DFT results

At the MACE-MPA-0 (machine-learned potential) level, CsTlCl3 (#225) shows a unit cell volume (Z = 8) of 1459 Å³.
According to r²SCAN, Ruddlesden–Popper Sr3Zr2O7 (#36) has a volume of the conventional unit cell (Z = 4) of 710.4 Å³ and a volume per atom of 14.80 Å³.
At the r²SCAN level, PbMgS2 (I-42d) shows a volume of the conventional unit cell of 451.4 Å³ and a number of formula units Z of 4.
According to MACE-MPA-0 (machine-learned potential), Sr2CaAl (#99) has a volume of the unit cell (Z = 1) of 155.4 Å³.
At the PBE+D3(BJ) level, W2Mo2Se6TeS (P3m1) shows a unit cell volume of 239.8 Å³ and a number of formula units Z of 1.
At the PET-OMAD-S (machine-learned potential) level, ordered Zr0.25Ti0.75N (#74) shows a cell volume (32 atoms) of 320.0 Å³.
At the HSE06 level, η-AuSn4 (Ccce) shows a unit cell volume of 507.3 Å³ and a number of formula units Z of 4.
According to PBEsol, LaAl2Ge2 (P-3m1) has a unit cell volume of 110.5 Å³ and a number of atoms in the cell of 5.